Computed values

With DFT-LDA, we obtain for Nb (niobium) a volume of the unit cell (2 atoms) of 34.42 Å³.
Calculations on ZnNaRbSe₂ in I-4m2 with r2SCAN meta-GGA yield a volume of the unit cell of 270.0 Å³ and a number of formula units Z of 2.
Calculations on TlI₇ in P4/mbm with r²SCAN+rVV10 yield a volume of the unit cell (Z = 2) of 647.7 Å³ and a volume per atom of 40.48 Å³.
With PBE+U, we obtain for Bi₂MnO₄ in P4/ncc a volume of the unit cell of 470.4 Å³ and a number of atoms in the cell of 28.
With r²SCAN+rVV10, we obtain for PuLi₂At₆ in P-31m a volume of the unit cell of 346.4 Å³, a number of formula units Z of 1 and a volume per atom of 38.49 Å³.
With BEEF-vdW, we obtain for Sn₂ZrTe₆ in C2/m (remark: doubtful: it relaxed to a cell whose proportions differ from the given one's by over 8%) a volume of the unit cell of 618.2 Å³, a number of formula units Z of 2 and a volume per atom of 34.35 Å³.
Calculations on HfOS (hafnium oxysulfide) in P2₁3 with DFT (PBEsol) yield a volume of the unit cell of 180.7 Å³ and a number of formula units Z of 4.
Calculations on Ag₃Co₃O₄ in R-3m with PET-OMat-S (machine-learned potential) (remark: not the ground state) yield a volume of the unit cell (hexagonal axes) of 481.9 Å³ and a number of formula units Z of 3.
Calculations on Ga₈Mn₄Li in I4/mmm with r2SCAN meta-GGA yield a volume of the unit cell of 399.4 Å³, a number of formula units Z of 2 and a volume per atom of 15.36 Å³.
With MS-B86bl, we obtain for YSc3C2 in R-3m a volume of the unit cell (hexagonal axes, 36 atoms) of 699.9 Å³ and a volume per atom of 19.44 Å³.
With HSE06 hybrid DFT, we obtain for Hf₂NSe in R3m a volume of the unit cell (hexagonal axes) of 183.1 Å³ and a number of formula units Z of 3.
With AM05, we obtain for Ta3TiN2 in P3m1 a volume of the unit cell (6 atoms) of 77.27 Å³.
With r2SCAN meta-GGA, we obtain for AuPd₂Sr in R-3m a volume of the unit cell (hexagonal axes) of 273.8 Å³ and a number of formula units Z of 3.
Calculations on BeMgSi₂As₄ in I-4 with HSE03 yield a volume of the unit cell (Z = 2) of 337.8 Å³ and a volume per atom of 21.11 Å³.
Calculations on YTaC2 in R-3m with HSE06 hybrid DFT yield a volume of the unit cell (hexagonal axes, Z = 3) of 156.4 Å³.
With mBEEF, we obtain for MgPb3SnS5 in R3m a volume of the unit cell (hexagonal axes, Z = 3) of 733.1 Å³.